Simulation summary

1. Zr2I3Br3 in Pm: LDA conventional cell volume (8 atoms) 256.8 Å³